ScSF (P4/nmm) / GAM / conventional cell volume: 85.36 Å³ / number of formula units Z: 2